Simulation summary

When WC-type vanadium nitride is calculated with PET-OMAD-S (machine-learned potential), the Hill shear modulus is 257.5 GPa, the polycrystalline Young's modulus (Hill) is 605.1 GPa, the C11 is 618.0 GPa, the C12 is 123.4 GPa, the C13 is 128.4 GPa and the C33 is 818.2 GPa. Experiment gives VN (NaCl type, Fm-3m) a shear modulus of 142 GPa and a Young's modulus of 357 GPa.
We ran PET-OMAD-S (machine-learned potential) on zirconium nickel tin half-Heusler and found that its Hill shear modulus is 69.49 GPa, its polycrystalline Young's modulus (Hill) is 176.0 GPa, its C11 is 238.0 GPa, its C12 is 69.11 GPa, its C44 is 60.98 GPa and its ω_max(Γ) of the simulation cell is 231.7 cm⁻¹. In the lab, it shows a shear modulus of 75.1 GPa (half-Heusler, isotropic polycrystal, printed as c44, RUS) and a Young's modulus of 187.7 GPa (half-Heusler, polycrystal, RUS).